DFT results

Y<sub>2</sub>S<sub>3</sub> (Pnma), N atom occupying a S lattice site, growth environment most conducive to this defect, lattice site 4c (0.12, 0.25, 0.94) | r²SCAN with HSE06 band edges | E<sub>f</sub>(q = +1, E<sub>F</sub> = E<sub>VBM</sub>): 1.07 eV | E<sub>f</sub>(q = -1, E<sub>F</sub> = E<sub>VBM</sub>): 2.93 eV
hexagonal diamond Si (P63/mmc), C on Si's site, in the growth that favours it most | r²SCAN with HSE06 band edges | E<sub>f</sub>(q = 0, E<sub>F</sub> = E<sub>VBM</sub>): 2.14 eV
type-II clathrate Ge (Fd-3m), In substitutional, Wyckoff position 96g (0.07, 0.07, 0.37), chemical potential limit giving the lowest defect formation energy | r²SCAN with HSE06 band edges | E<sub>f</sub>(q = +3, E<sub>F</sub> = E<sub>VBM</sub>): 1.84 eV | E<sub>f</sub>(q = +2, E<sub>F</sub> = E<sub>VBM</sub>): 1.28 eV | E<sub>f</sub>(q = 0, E<sub>F</sub> = E<sub>VBM</sub>): 1.19 eV | E<sub>f</sub>(q = -1, E<sub>F</sub> = E<sub>VBM</sub>): 1.80 eV
BaGaAlTe<sub>4</sub> (P4/nbm), Al vacancy, growth conditions giving the lowest defect formation energy | r²SCAN+rVV10 with HSE06 band edges (remark: further charges may be stable) | E<sub>f</sub>(q = +2, E<sub>F</sub> = E<sub>VBM</sub>): 1.21 eV | E<sub>f</sub>(q = +1, E<sub>F</sub> = E<sub>VBM</sub>): 1.52 eV | E<sub>f</sub>(q = -1, E<sub>F</sub> = E<sub>VBM</sub>): 2.87 eV | E<sub>f</sub>(q = -2, E<sub>F</sub> = E<sub>VBM</sub>): 4.10 eV | E<sub>f</sub>(q = -3, E<sub>F</sub> = E<sub>VBM</sub>): 5.83 eV
AgHg2AlS4 (I-42m), S vacancy, in the growth that favours it most | r²SCAN with HSE06 band edges (remark: further charges may be stable) | E<sub>f</sub>(q = +2, E<sub>F</sub> = E<sub>VBM</sub>): -0.30 eV | E<sub>f</sub>(q = 0, E<sub>F</sub> = E<sub>VBM</sub>): 1.40 eV
cubic CsK<sub>2</sub>Sb, Te atom occupying a Sb lattice site, growth conditions giving the lowest defect formation energy | r²SCAN+rVV10 with HSE06 band edges (remark: further charges may be stable) | E<sub>f</sub>(q = +1, E<sub>F</sub> = E<sub>VBM</sub>): -0.63 eV | E<sub>f</sub>(q = 0, E<sub>F</sub> = E<sub>VBM</sub>): 1.12 eV
CdSiAsP (Cc), As vacancy, in the growth that favours it most | r²SCAN with HSE06 band edges | E<sub>f</sub>(q = -3, E<sub>F</sub> = E<sub>VBM</sub>): 6.96 eV
ordered CuGa<sub>0.5</sub>Al<sub>0.5</sub>Te<sub>2</sub> (I-4), antisite Ga on the Cu sublattice, Wyckoff position 2a at (0, 0, 0), chemical potentials most favourable to the defect | r²SCAN+rVV10 with HSE06 band edges (remark: further charges may be stable) | E<sub>f</sub>(q = +2, E<sub>F</sub> = E<sub>VBM</sub>): 0.11 eV | E<sub>f</sub>(q = 0, E<sub>F</sub> = E<sub>VBM</sub>): 1.51 eV
Bi2O3 (P-421c), Cl on O's site, site 8e at 0.18 0.21 0.55, in the growth that favours it most | r²SCAN with HSE06 band edges | E<sub>f</sub>(q = +1, E<sub>F</sub> = E<sub>VBM</sub>): -1.17 eV | E<sub>f</sub>(q = 0, E<sub>F</sub> = E<sub>VBM</sub>): 1.50 eV
Ba<sub>6</sub>Sc<sub>2</sub>Al<sub>4</sub>O<sub>15</sub> (P2/c), K atom occupying a Ba lattice site, Wyckoff position 4g (0.03, 0.25, 0.59), chemical potential limit giving the lowest defect formation energy | r²SCAN with HSE06 band edges (remark: further charges may be stable) | E<sub>f</sub>(q = -1, E<sub>F</sub> = E<sub>VBM</sub>): 2.50 eV
CaMg(AsO4)F (C2/c), O vacancy, site 8f at 0.18 0.44 0.92, in the growth that favours it most | r²SCAN with HSE06 band edges (remark: further charges may be stable) | E<sub>f</sub>(q = +2, E<sub>F</sub> = E<sub>VBM</sub>): -4.70 eV | E<sub>f</sub>(q = +1, E<sub>F</sub> = E<sub>VBM</sub>): -1.56 eV | E<sub>f</sub>(q = 0, E<sub>F</sub> = E<sub>VBM</sub>): 0.67 eV
Sr<sub>2</sub>RhTaO<sub>6</sub> (I4/m), interstitial H, growth conditions giving the lowest defect formation energy | r²SCAN with HSE06 band edges | E<sub>f</sub>(q = +1, E<sub>F</sub> = E<sub>VBM</sub>): -0.10 eV | E<sub>f</sub>(q = 0, E<sub>F</sub> = E<sub>VBM</sub>): 2.34 eV | E<sub>f</sub>(q = -1, E<sub>F</sub> = E<sub>VBM</sub>): 5.18 eV